formula	symmetry	case	functional	remark	result
LiEuLuS3	C2/m	-	DFT-r2SCAN	-	Eu 5d PDOS per atom integrated over occupied states 1.4; Eu 4f PDOS per atom integrated over occupied states 6.9; centroid of the occupied Eu 4f PDOS (E<sub>F</sub> = 0) -0.18 eV; Lu 5d PDOS per atom integrated over occupied states 1.9; Lu 4f PDOS per atom integrated over occupied states 14; centroid of the occupied Lu 4f PDOS (E<sub>F</sub> = 0) -5.94 eV
Sc<sub>8</sub>Ge<sub>3</sub>SeS<sub>4</sub>	R-3m, #166	-	DFT-r2SCAN	-	real permittivity ε′ at 633 nm 6.1; ε<sub>2</sub> at 633 nm 13
Y<sub>6</sub>Pd<sub>2</sub>O	P2<sub>1</sub>/c, #14	-	DFT-r2SCAN	-	plasma frequency 1.56 eV; Fermi-surface rms average of v<sub>F</sub> 1.66 ×10⁵ m/s; ρλ 35.9 ×10⁻¹⁶ Ω m²; lowest Drude plasma frequency 1.50 eV; highest plasma frequency ω<sub>p</sub> in any direction 1.65 eV; product of bulk resistivity and mean free path (ρ<sub>0λ</sub>) along the optimal axis 33.6 ×10⁻¹⁶ Ω m²
V<sub>4</sub>CuGaC<sub>2</sub>	P-6m2, #187	-	DFT-r2SCAN	-	plasma frequency 2.99 eV; Fermi-surface rms average of v<sub>F</sub> 2.56 ×10⁵ m/s; ρλ 15.1 ×10⁻¹⁶ Ω m²; lowest Drude plasma frequency 1.91 eV; highest plasma frequency ω<sub>p</sub> in any direction 3.40 eV; product of bulk resistivity and mean free path (ρ<sub>0λ</sub>) along the optimal axis 11.4 ×10⁻¹⁶ Ω m²
CdIn<sub>2</sub>GeN<sub>4</sub>	I-42m, #121	-	r2SCAN+rVV10	-	total magnetic moment per atom 0.0 μB/atom
sulvanite Cu<sub>3</sub>NbS<sub>4</sub>	P-43m, #215	-	r2SCAN0	-	calculated min. direct gap 4.04 eV
CaIn<sub>2</sub>P<sub>2</sub>	P6<sub>3</sub>/mmc, #194	H<sub>i</sub>, at the defect's most favorable μ limit	r2SCAN with HSE06 band edges	further charges may be stable	formation energy (E<sub>F</sub> = E<sub>g</sub>/2) 1.77 eV
WAlB MAB phase	-	(010) surface plane	DFT-r2SCAN	-	work function 3.4 eV
LuAgTe<sub>2</sub>	P3m1, #156	-	DFT-HSE06	-	calculated band gap 1.8 eV
Sc2Au2Sn	P4/mbm	-	DFT-r2SCAN	with spin-orbit coupling	energy relative to competing phases 59 meV atom⁻¹
Y<sub>2</sub>TiNbSi<sub>2</sub>	P-4m2, #115	-	DFT-r2SCAN	-	EFG tensor eigenvalue V<sub>zz</sub> for Nb -3.07 ×10²¹ V/m²; Nb quadrupolar asymmetry parameter η<sub>Q</sub> 0.00; magnitude of C<sub>Q</sub>(Nb) 23.8 MHz; highest NQR transition frequency for Nb 3.96 MHz; EFG tensor eigenvalue V<sub>zz</sub> for Si 0.25 ×10²¹ V/m²; Si quadrupolar asymmetry parameter η<sub>Q</sub> 0.77
He	P6<sub>3</sub>/mmc, #194	-	LDA (VWN)	-	calculated band gap 17.0 eV